crystal, symmetry, system, method, remark, result
cubic double perovskite Ba₂YBiO₆, -, negative charge carriers (e⁻), HSE06+SOC, -, maximum S²σ/τ at 300 K 11 ×10¹⁰ W/(m K² s); maximum S²σ/τ at 600 K 29 ×10¹⁰ W/(m K² s); maximum S²σ/τ at 900 K 48 ×10¹⁰ W/(m K² s)
Ta₂Nb₂Mn, #139, "W-for-Ta substitution (W_{Ta}), substituted fraction x = 1/10", mBEEF, doubtful: it includes the strain energy of another functional's geometry, ΔE_sub 0.33 eV